Within r²SCAN, HfZnS3 in Pnma is found to have a unit cell volume (20 atoms) of 454.8 Å³ and a volume per atom of 22.74 Å³.
Rb2TaSBr5 in I4mm was studied in OFR2, where its unit cell volume (18 atoms) equals 557.1 Å³.
Within SevenNet-l3i5 (machine-learned potential), Zr2TiN2 in C2/m is found to have a unit cell volume of 276.6 Å³ and a number of atoms in the cell of 20.
In4Ca5Cs6Cl20 in P1 was studied in r2SCAN+rVV10, where its unit cell volume equals 1175 Å³, its number of formula units Z equals 1 and its volume per atom equals 33.57 Å³.